Calculations on orthorhombic CCe₂N₂Ru in Immm, no. 71 with r2SCAN meta-GGA yield a lowest principal value of ρ$_{e}$-ph at room temperature from the r2SCAN functional of 9.53 μΩ-cm, a resistivity ratio of the least conductive to the most conductive direction at the r2SCAN level of 47.04, a phonon contribution to the resistivity at 77 K (Ziman formula, r2SCAN meta-GGA) of 3.12 μΩ-cm, a phonon-limited TCR at room temperature of 0.40 % per K, a r2SCAN Drude scattering time τ at room temperature of 18.2 fs and an intraband plasma energy at the r2SCAN level of 3.41 eV.
Calculations on Pb$_{4}$MgLi$_{3}$ in Im-3m with r2SCAN meta-GGA yield a lowest principal value of ρ$_{e}$-ph at room temperature from the r2SCAN functional of 16.60 μΩ-cm, a resistivity ratio of the least conductive to the most conductive direction at the r2SCAN level of 1, a phonon contribution to the resistivity at 77 K (Ziman formula, r2SCAN meta-GGA) of 3.91 μΩ-cm, a temperature coefficient of resistivity (TCR) due to electron-phonon scattering at room temperature, calculated with r2SCAN of 0.339 % per K, a r2SCAN Drude scattering time τ at room temperature of 3.8 fs and an intraband plasma energy at the r2SCAN level of 8.79 eV.
With r2SCAN meta-GGA, we obtain for ordered Hf$_{0.5}$Ti$_{0.5}$Os in Fm-3m a lowest principal value of ρ$_{e}$-ph at room temperature from the r2SCAN functional of 5.66 μΩ-cm, a resistivity ratio of the least conductive to the most conductive direction at the r2SCAN level of 1, a phonon contribution to the resistivity at 77 K (Ziman formula, r2SCAN meta-GGA) of 0.73 μΩ-cm, a temperature coefficient of resistivity (TCR) due to electron-phonon scattering at room temperature, calculated with r2SCAN of 0.38 % per K, a Drude transport lifetime τ$_{tr}$ at room temperature of 84.4 fs and an intraband plasma energy at the r2SCAN level of 3.20 eV.
With r2SCAN meta-GGA, we obtain for MgCuSn in F-43m a lowest principal value of ρ$_{e}$-ph at room temperature from the r2SCAN functional of 5.81 μΩ-cm.
Calculations on AuCu3-type In$_{3}$Y with r2SCAN meta-GGA yield a lowest principal value of ρ$_{e}$-ph at room temperature from the r2SCAN functional of 13.24 μΩ-cm, a resistivity ratio of the least conductive to the most conductive direction at the r2SCAN level of 1, a phonon contribution to the resistivity at 77 K (Ziman formula, r2SCAN meta-GGA) of 2.61 μΩ-cm, a temperature coefficient of resistivity (TCR) due to electron-phonon scattering at room temperature, calculated with r2SCAN of 0.35 % per K, a r2SCAN Drude scattering time τ at room temperature of 8.6 fs and an intraband plasma energy at the r2SCAN level of 6.56 eV.
Calculations on PtLiH$_{3}$ in Pm-3m with r2SCAN meta-GGA yield a lowest principal value of ρ$_{e}$-ph at room temperature from the r2SCAN functional of 3.67 μΩ-cm, a resistivity ratio of the least conductive to the most conductive direction at the r2SCAN level of 1, a phonon-limited electrical resistivity at 77 K from the Ziman formula of 0.22 μΩ-cm, a temperature coefficient of resistivity (TCR) due to electron-phonon scattering at room temperature, calculated with r2SCAN of 0.61 % per K, a r2SCAN Drude scattering time τ at room temperature of 21.7 fs and an intraband plasma energy at the r2SCAN level of 7.84 eV.
With r2SCAN meta-GGA, we obtain for CaZnSn in P63mc a lowest principal value of ρ$_{e}$-ph at room temperature from the r2SCAN functional of 31.96 μΩ-cm, a resistivity ratio of the least conductive to the most conductive direction at the r2SCAN level of 1.93, a phonon contribution to the resistivity at 77 K (Ziman formula, r2SCAN meta-GGA) of 6.78 μΩ-cm, a temperature coefficient of resistivity (TCR) due to electron-phonon scattering at room temperature, calculated with r2SCAN of 0.35 % per K, a Drude transport lifetime τ$_{tr}$ at room temperature of 47.6 fs and an intraband plasma energy at the r2SCAN level of 1.64 eV.
Calculations on TcZrSb in I4/mmm with r2SCAN meta-GGA yield a lowest principal value of ρ$_{e}$-ph at room temperature from the r2SCAN functional of 39.62 μΩ-cm, a resistivity ratio of the least conductive to the most conductive direction at the r2SCAN level of 3.12, a phonon contribution to the resistivity at 77 K (Ziman formula, r2SCAN meta-GGA) of 7.83 μΩ-cm, a temperature coefficient of resistivity (TCR) due to electron-phonon scattering at room temperature, calculated with r2SCAN of 0.362 % per K, a r2SCAN Drude scattering time τ at room temperature of 7.1 fs and an intraband plasma energy at the r2SCAN level of 3.67 eV.
With r2SCAN meta-GGA, we obtain for PdTh$_{2}$ in I4/mcm a lowest principal value of ρ$_{e}$-ph at room temperature from the r2SCAN functional of 49.16 μΩ-cm.
With r2SCAN meta-GGA, we obtain for Zr$_{4}$C$_{3}$O in Pm-3m a lowest principal value of ρ$_{e}$-ph at room temperature from the r2SCAN functional of 20.70 μΩ-cm, a resistivity ratio of the least conductive to the most conductive direction at the r2SCAN level of 1, a phonon contribution to the resistivity at 77 K (Ziman formula, r2SCAN meta-GGA) of 1.70 μΩ-cm, a temperature coefficient of resistivity (TCR) due to electron-phonon scattering at room temperature, calculated with r2SCAN of 0.455 % per K, a Drude transport lifetime τ$_{tr}$ at room temperature of 8.8 fs and an intraband plasma energy at the r2SCAN level of 5.20 eV.
Calculations on MoTaAs$_{2}$ in P-6m2 with r2SCAN meta-GGA yield a lowest principal value of ρ$_{e}$-ph at room temperature from the r2SCAN functional of 17.34 μΩ-cm, a resistivity ratio of the least conductive to the most conductive direction at the r2SCAN level of 1.53, a phonon contribution to the resistivity at 77 K (Ziman formula, r2SCAN meta-GGA) of 3.22 μΩ-cm, a temperature coefficient of resistivity (TCR) due to electron-phonon scattering at room temperature, calculated with r2SCAN of 0.369 % per K, a r2SCAN Drude scattering time τ at room temperature of 12.2 fs and an intraband plasma energy at the r2SCAN level of 4.21 eV.
With r2SCAN meta-GGA, we obtain for NbSiAs in P4/nmm a lowest principal value of ρ$_{e}$-ph at room temperature from the r2SCAN functional of 37.26 μΩ-cm.